r2SCAN gives tetragonal BaSrZrTiO$_6$ [I$\bar{4}$, tetragonal] a unit-cell volume (20 atoms) of 267.4 Å³ and a volume per atom of 13.37 Å³. r2SCAN predicts that tetragonal Y$_2$Pt$_2$Sn [P4/mbm, tetragonal] has a unit cell volume of 219.4 Å³ and a number of atoms in the cell of 10. LDA gives orthorhombic Pd$_5$Au$_3$ [Cmmm, orthorhombic] a unit cell volume of 240.6 Å³ and a number of atoms in the cell of 16. PBEsol gives Y4SeS5 [Cm] a unit-cell volume of 508.4 Å³ and a number of formula units Z of 2. r²SCAN+rVV10 gives Ga2WN4 [R-3] a volume of the conventional unit cell (hexagonal axes) of 1716 Å³ and a number of atoms in the cell of 126. PET-OMat-S (machine-learned potential) predicts that rhombohedral MgPb$_4$S$_2$Se$_3$ [R3m, rhombohedral] has a cell volume V (hexagonal axes) of 1038 Å³ and a number of atoms in the cell of 30. PBEsol gives CsCl-type LaAg [Pm$\bar{3}$m, cubic] a cell volume V of 52.89 Å³ and a number of atoms in the cell of 2. PBEsol predicts that CsRaBiTeO6 [R-3m] has a volume of the conventional unit cell (hexagonal axes) of 955.2 Å³ and a number of atoms in the cell of 60. MACE-MPA-0 (machine-learned potential) predicts that tetragonal CaNi$_2$Ge$_2$ [I4/mmm, tetragonal] has a unit cell volume of 166.9 Å³, a number of atoms in the cell of 10 and a volume per atom of 16.69 Å³. r2SCAN predicts that hexagonal Cu$_3$AsSe$_2$ [P$\bar{6}$m2, hexagonal] has a unit-cell volume of 237.2 Å³, a number of formula units Z of 2 and a volume per atom of 19.77 Å³. HISS predicts that VPdNi2Ge2 [P4mm] has a unit cell volume of 78.61 Å³, a number of formula units Z of 1 and a volume per atom of 13.10 Å³. SevenNet-l3i5 (machine-learned potential) gives cubic CaMgIn$_2$ [Fm$\bar{3}$m, cubic] a unit cell volume (Z = 4) of 411.1 Å³. HSE06 predicts that rhombohedral CsLa$_4$Sb$_3$Se$_2$ [R3m, rhombohedral] has a unit cell volume (hexagonal axes, 30 atoms) of 1075 Å³ and a volume per atom of 35.84 Å³. r²SCANh gives triclinic La$_7$ScInAl$_7$O$_{24}$ [P1, triclinic] a unit cell volume (Z = 1) of 444.4 Å³. PET-OMAD-S+D3(BJ) (machine-learned potential) predicts that orthorhombic La$_3$TaS$_7$ [Cmcm, orthorhombic] has a volume of the unit cell (Z = 4) of 976.4 Å³ and a volume per atom of 22.19 Å³. MACE-MPA-0 (machine-learned potential) predicts that Li2Nb2O3Te3 [R3] has a unit cell volume (hexagonal axes, 30 atoms) of 579.8 Å³. PBEsol+D3(BJ)+SOC gives orthorhombic In$_2$Al$_2$PSb$_3$ [Pmm2, orthorhombic] a unit-cell volume (8 atoms) of 226.2 Å³. HSE06 predicts that tetragonal Cs$_2$BaCdAs$_2$ [P$\bar{4}$m2, tetragonal] has a unit cell volume (Z = 1) of 230.4 Å³ and a volume per atom of 38.41 Å³. MS-PBEl predicts that orthorhombic InGa$_2$Al$_2$As$_5$ [Imm2, orthorhombic] has a unit cell volume (20 atoms) of 486.6 Å³ and a volume per atom of 24.33 Å³. r2SCAN gives hexagonal Ti$_3$P$_2$Se [P6$_3$/mmc, hexagonal] a unit-cell volume (Z = 2) of 197.0 Å³. PBEsol+D3(BJ) gives SnI4 [P2/c] a cell volume V of 359.6 Å³ and a number of atoms in the cell of 10. LDA+U predicts that trigonal BaHfTa$_2$O$_8$ [P$\bar{3}$m1, trigonal] has a volume of the conventional unit cell of 207.0 Å³, a number of atoms in the cell of 12 and a volume per atom of 17.25 Å³. HSE06 gives cubic PtPdAgSb [F$\bar{4}$3m, cubic] a unit cell volume (Z = 4) of 274.7 Å³ and a volume per atom of 17.17 Å³. r2SCAN predicts that orthorhombic Ba$_2$AuCd$_5$ [Amm2, orthorhombic] has a cell volume of 457.4 Å³ and a number of atoms in the cell of 16. PBEsol gives monoclinic Cd$_5$STe$_3$Se [Cm, monoclinic] a volume of the unit cell of 494.1 Å³ and a number of atoms in the cell of 20. r2SCAN gives monoclinic Cu$_2$CdSnSe$_3$S [Cm, monoclinic] a unit cell volume of 378.7 Å³ and a number of formula units Z of 2. WC gives rhombohedral Nb$_2$GaC [R$\bar{3}$m, rhombohedral] a unit-cell volume (hexagonal axes, 12 atoms) of 172.3 Å³. PBEsol predicts that orthorhombic TaRu$_6$Ga$_5$ [Cmmm, orthorhombic] has a volume of the conventional unit cell of 329.7 Å³, a number of atoms in the cell of 24 and a volume per atom of 13.74 Å³. r²SCAN+rVV10 predicts that LaWO5 [Cmcm] has a unit cell volume of 733.6 Å³ and a number of formula units Z of 8. rSCAN gives Y4NS3 [Cmmm] a unit-cell volume of 311.8 Å³ and a number of formula units Z of 2. MACE-MPA-0 (machine-learned potential) gives orthorhombic HgZn$_3$SeTe$_3$ [Amm2, orthorhombic] a unit cell volume of 479.6 Å³, a number of atoms in the cell of 16 and a volume per atom of 29.97 Å³. GFN1-xTB (tight binding) gives orthorhombic Sn$_6$SiGe$_3$ [Imm2, orthorhombic] a cell volume of 583.5 Å³ and a number of formula units Z of 2.